According to DFT-PBE, MgZn3O4 (Amm2) has a conventional cell volume of 206.4 Å³, a number of formula units Z of 2 and a volume per atom of 12.90 Å³.